Q: What does r2SCAN + spin-orbit coupling give for hole carriers in strontium zirconate (space group Pnma)?
A: The largest ratio of power factor to scattering time at 300 K is 28 ×10¹⁰ W/(m K² s), the largest ratio of power factor to scattering time at 600 K is 41 ×10¹⁰ W/(m K² s) and the largest ratio of power factor to scattering time at 900 K is 49 ×10¹⁰ W/(m K² s).

Task: estimate the HSE06 + spin-orbit coupling result for n-type carriers in KMo3Se3 (space group P63/m).
Answer: largest ratio of power factor to scattering time at 600 K 10 ×10¹⁰ W/(m K² s) and largest ratio of power factor to scattering time at 900 K 9.4 ×10¹⁰ W/(m K² s)

Task: estimate the HSE06 + spin-orbit coupling result for hole carriers in SrC2O4·H2O (space group P-1) (remark: The holes are so heavy that they may hop rather than move in bands, which the calculation assumes).
Answer: largest ratio of power factor to scattering time at 300 K 14 ×10¹⁰ W/(m K² s), largest ratio of power factor to scattering time at 600 K 16 ×10¹⁰ W/(m K² s) and largest ratio of power factor to scattering time at 900 K 16 ×10¹⁰ W/(m K² s)

Task: estimate the r2SCAN + spin-orbit coupling result for electrons in C15 Laves phase BaPd2 (space group Fd-3m) (remark: The undoped crystal's own electrons and holes change the coefficient by 10 μV/K or more up to 10²¹ per cm³ at 300 K, up to 10²¹ at 600 K and up to 10²¹ at 900 K, and the second set's often at heavier doping and lower temperature too. Those values hang on the overlap, and on giving electrons and holes the same relaxation time. HSE06 gives these bands no gap).
Answer: largest ratio of power factor to scattering time at 300 K 11 ×10¹⁰ W/(m K² s), largest ratio of power factor to scattering time at 600 K 33 ×10¹⁰ W/(m K² s) and largest ratio of power factor to scattering time at 900 K 48 ×10¹⁰ W/(m K² s)

Task: estimate the r2SCAN + spin-orbit coupling result for n-type carriers in BiGaO3 (space group P4mm).
Answer: largest ratio of power factor to scattering time at 300 K 2.6 ×10¹⁰ W/(m K² s), largest ratio of power factor to scattering time at 600 K 7.2 ×10¹⁰ W/(m K² s) and largest ratio of power factor to scattering time at 900 K 13 ×10¹⁰ W/(m K² s)

Task: estimate the HSE06 + spin-orbit coupling result for n-type carriers in ordered Hg0.125Cd0.875Te (space group F-43m).
Answer: largest ratio of power factor to scattering time at 300 K 1.1 ×10¹⁰ W/(m K² s), largest ratio of power factor to scattering time at 600 K 3.1 ×10¹⁰ W/(m K² s) and largest ratio of power factor to scattering time at 900 K 5.5 ×10¹⁰ W/(m K² s)

Q: What does r2SCAN + spin-orbit coupling give for hole carriers in Bi3SbSe6 (space group P21/m) (remark: The undoped crystal's own electrons and holes change the coefficient by 10 μV/K or more up to 10¹⁸ per cm³ at 600 K and up to 10¹⁹ at 900 K, and the second set's often at heavier doping and lower temperature too. Those values, of which some even have their sign reversed, hang on the gap, and on giving electrons and holes the same relaxation time. r2SCAN usually makes a gap too narrow. HSE06 gives these bands a gap of 0.86 eV)?
A: The largest ratio of power factor to scattering time at 300 K is 8.4 ×10¹⁰ W/(m K² s), the largest ratio of power factor to scattering time at 600 K is 14 ×10¹⁰ W/(m K² s) and the largest ratio of power factor to scattering time at 900 K is 19 ×10¹⁰ W/(m K² s).

Q: What does r2SCAN + spin-orbit coupling give for electrons in SrNbO2N (space group Ima2)?
A: The maximum S²σ/τ at 300 K for abs(S) ≥ 100 μV/K is 3.3 ×10¹⁰ W/(m K² s).

Task: estimate the HSE06 + spin-orbit coupling result for electrons in Ba2ZnB6O12 (space group P-1).
Answer: largest ratio of power factor to scattering time at 300 K 3.2 ×10¹⁰ W/(m K² s), largest ratio of power factor to scattering time at 600 K 8.0 ×10¹⁰ W/(m K² s) and largest ratio of power factor to scattering time at 900 K 12 ×10¹⁰ W/(m K² s)

Q: What does HSE06 + spin-orbit coupling give for holes in LiAlGe (space group F-43m)?
A: The maximum S²σ/τ at 300 K for abs(S) ≥ 100 μV/K is 10 ×10¹⁰ W/(m K² s).

Q: What does r2SCAN + spin-orbit coupling give for holes in Ga4SiO8 (space group C2/m) (remark: The holes are so heavy that they may hop rather than move in bands, which the calculation assumes)?
A: The largest ratio of power factor to scattering time at 300 K is 8.3 ×10¹⁰ W/(m K² s), the largest ratio of power factor to scattering time at 600 K is 13 ×10¹⁰ W/(m K² s) and the largest ratio of power factor to scattering time at 900 K is 16 ×10¹⁰ W/(m K² s).

Task: estimate the r2SCAN + spin-orbit coupling result for n-type carriers in TlHgCl3 (space group Pnma).
Answer: largest ratio of power factor to scattering time at 300 K 8.7 ×10¹⁰ W/(m K² s), largest ratio of power factor to scattering time at 600 K 16 ×10¹⁰ W/(m K² s) and largest ratio of power factor to scattering time at 900 K 19 ×10¹⁰ W/(m K² s)

Task: estimate the HSE06 + spin-orbit coupling result for hole carriers in Li4SrN2 (space group I41/amd).
Answer: largest ratio of power factor to scattering time at 300 K 8.1 ×10¹⁰ W/(m K² s), largest ratio of power factor to scattering time at 600 K 15 ×10¹⁰ W/(m K² s) and largest ratio of power factor to scattering time at 900 K 17 ×10¹⁰ W/(m K² s)

Q: What does r2SCAN + spin-orbit coupling give for n-type carriers in ordered BeSn0.5Si0.5P2 (space group I-4)?
A: The largest ratio of power factor to scattering time at 300 K is 8.1 ×10¹⁰ W/(m K² s), the largest ratio of power factor to scattering time at 600 K is 29 ×10¹⁰ W/(m K² s) and the largest ratio of power factor to scattering time at 900 K is 57 ×10¹⁰ W/(m K² s).

Q: What does HSE06 + spin-orbit coupling give for n-type carriers in LiCuO (space group I4/mmm)?
A: The largest ratio of power factor to scattering time at 300 K is 6.4 ×10¹⁰ W/(m K² s), the largest ratio of power factor to scattering time at 600 K is 17 ×10¹⁰ W/(m K² s) and the largest ratio of power factor to scattering time at 900 K is 30 ×10¹⁰ W/(m K² s).

Q: What does HSE06 + spin-orbit coupling give for electrons in MgCdZn2Te4 (space group I-42m)?
A: The maximum S²σ/τ at 300 K for abs(S) ≥ 100 μV/K is 1.5 ×10¹⁰ W/(m K² s) and the maximum S²σ/τ at 600 K for abs(S) ≥ 100 μV/K is 4.2 ×10¹⁰ W/(m K² s).

Task: estimate the r2SCAN + spin-orbit coupling result for hole carriers in SrPtGe (space group P213) (remark: The undoped crystal's own electrons and holes change the coefficient by 10 μV/K or more up to 10²¹ per cm³ at 300 K, up to 10²¹ at 600 K and up to 10²¹ at 900 K, and the second set's often at heavier doping and lower temperature too. Those values hang on the overlap, and on giving electrons and holes the same relaxation time. HSE06 gives these bands no gap).
Answer: largest ratio of power factor to scattering time at 300 K 0.87 ×10¹⁰ W/(m K² s), largest ratio of power factor to scattering time at 600 K 3.3 ×10¹⁰ W/(m K² s) and largest ratio of power factor to scattering time at 900 K 7.2 ×10¹⁰ W/(m K² s)

Q: What does r2SCAN + spin-orbit coupling give for n-type carriers in KAs4O6Br (space group P6/mmm)?
A: The maximum S²σ/τ at 300 K for abs(S) ≥ 100 μV/K is 20 ×10¹⁰ W/(m K² s).

Q: What does HSE06 + spin-orbit coupling give for hole carriers in Ag2CdSiSe4 (space group I-42m)?
A: The largest ratio of power factor to scattering time at 300 K is 13 ×10¹⁰ W/(m K² s), the largest ratio of power factor to scattering time at 600 K is 33 ×10¹⁰ W/(m K² s) and the largest ratio of power factor to scattering time at 900 K is 49 ×10¹⁰ W/(m K² s).

Q: What does HSE06 + spin-orbit coupling give for hole carriers in Sr3O(CO4) (space group I4/mcm)?
A: The largest ratio of power factor to scattering time at 300 K is 14 ×10¹⁰ W/(m K² s), the largest ratio of power factor to scattering time at 600 K is 40 ×10¹⁰ W/(m K² s) and the largest ratio of power factor to scattering time at 900 K is 54 ×10¹⁰ W/(m K² s).

Task: estimate the HSE06 + spin-orbit coupling result for hole carriers in Ag2CdGeTeSe3 (space group Cm).
Answer: maximum S²σ/τ at 300 K for abs(S) ≥ 100 μV/K 7.5 ×10¹⁰ W/(m K² s)

Task: estimate the r2SCAN + spin-orbit coupling result for hole carriers in tungsten ditelluride (space group R3m) (remark: The undoped crystal's own electrons and holes change the coefficient by 10 μV/K or more up to 10¹⁹ per cm³ at 900 K, and the second set's often at heavier doping and lower temperature too. Those values hang on the gap, and on giving electrons and holes the same relaxation time. r2SCAN usually makes a gap too narrow. HSE06 gives these bands a gap of 0.96 eV).
Answer: largest ratio of power factor to scattering time at 300 K 7.5 ×10¹⁰ W/(m K² s), largest ratio of power factor to scattering time at 600 K 16 ×10¹⁰ W/(m K² s) and largest ratio of power factor to scattering time at 900 K 27 ×10¹⁰ W/(m K² s)

Q: What does r2SCAN + spin-orbit coupling give for hole carriers in Ba(OCN)I (space group Pnma)?
A: The largest ratio of power factor to scattering time at 300 K is 7.2 ×10¹⁰ W/(m K² s), the largest ratio of power factor to scattering time at 600 K is 10 ×10¹⁰ W/(m K² s) and the largest ratio of power factor to scattering time at 900 K is 12 ×10¹⁰ W/(m K² s).

Task: estimate the r2SCAN + spin-orbit coupling result for electrons in LaLuO3 (space group R-3).
Answer: largest ratio of power factor to scattering time at 300 K 7.2 ×10¹⁰ W/(m K² s), largest ratio of power factor to scattering time at 600 K 14 ×10¹⁰ W/(m K² s) and largest ratio of power factor to scattering time at 900 K 19 ×10¹⁰ W/(m K² s)

Task: estimate the r2SCAN + spin-orbit coupling result for n-type carriers in Cu3NbSeS3 (space group R3m).
Answer: largest ratio of power factor to scattering time at 300 K 14 ×10¹⁰ W/(m K² s), largest ratio of power factor to scattering time at 600 K 33 ×10¹⁰ W/(m K² s) and largest ratio of power factor to scattering time at 900 K 42 ×10¹⁰ W/(m K² s)

Q: What does r2SCAN + spin-orbit coupling give for n-type carriers in ordered BaTe0.75Se0.25 (space group Cmmm)?
A: The largest ratio of power factor to scattering time at 300 K is 10 ×10¹⁰ W/(m K² s), the largest ratio of power factor to scattering time at 600 K is 29 ×10¹⁰ W/(m K² s) and the largest ratio of power factor to scattering time at 900 K is 52 ×10¹⁰ W/(m K² s).

Task: estimate the r2SCAN + spin-orbit coupling result for n-type carriers in ordered CuBSe1.5S0.5 (space group C2).
Answer: largest ratio of power factor to scattering time at 300 K 7.5 ×10¹⁰ W/(m K² s), largest ratio of power factor to scattering time at 600 K 25 ×10¹⁰ W/(m K² s) and largest ratio of power factor to scattering time at 900 K 48 ×10¹⁰ W/(m K² s)

Q: What does r2SCAN + spin-orbit coupling give for n-type carriers in Hf2Ni2GaBi (space group I-42d) (remark: The undoped crystal's own electrons and holes change the coefficient by 10 μV/K or more up to 10¹⁹ per cm³ at 600 K and up to 10²⁰ at 900 K, and the second set's often at heavier doping and lower temperature too. Those values hang on the gap, and on giving electrons and holes the same relaxation time. HSE06 gives these bands a gap of 0.42 eV)?
A: The largest ratio of power factor to scattering time at 300 K is 13 ×10¹⁰ W/(m K² s), the largest ratio of power factor to scattering time at 600 K is 34 ×10¹⁰ W/(m K² s) and the largest ratio of power factor to scattering time at 900 K is 61 ×10¹⁰ W/(m K² s).

Task: estimate the r2SCAN + spin-orbit coupling result for hole carriers in Ag5(PO4)Te (space group P4/nmm) (remark: The undoped crystal's own electrons and holes change the coefficient by 10 μV/K or more up to 10¹⁹ per cm³ at 900 K, and the second set's often at heavier doping and lower temperature too. Those values hang on the gap, and on giving electrons and holes the same relaxation time. r2SCAN usually makes a gap too narrow. HSE06 gives these bands a gap of 1.37 eV).
Answer: maximum S²σ/τ at 300 K for abs(S) ≥ 100 μV/K 17 ×10¹⁰ W/(m K² s)

Q: What does r2SCAN + spin-orbit coupling give for n-type carriers in Hf2Pd2AlBi (space group I-42d) (remark: The undoped crystal's own electrons and holes change the coefficient by 10 μV/K or more up to 10¹⁹ per cm³ at 600 K and up to 10²⁰ at 900 K, and the second set's often at heavier doping and lower temperature too. Those values hang on the gap, and on giving electrons and holes the same relaxation time. HSE06 gives these bands a gap of 0.56 eV)?
A: The maximum S²σ/τ at 300 K for abs(S) ≥ 100 μV/K is 10 ×10¹⁰ W/(m K² s).

Task: estimate the HSE06 + spin-orbit coupling result for n-type carriers in bromine monochloride (space group Cmcm).
Answer: largest ratio of power factor to scattering time at 300 K 24 ×10¹⁰ W/(m K² s), largest ratio of power factor to scattering time at 600 K 47 ×10¹⁰ W/(m K² s) and largest ratio of power factor to scattering time at 900 K 57 ×10¹⁰ W/(m K² s)

Task: estimate the HSE result for holes in Sc2Mo3O12 (space group Pbcn) (remark: The holes are so heavy that they may hop rather than move in bands, which the calculation assumes).
Answer: largest ratio of power factor to scattering time at 300 K 6.0 ×10¹⁰ W/(m K² s)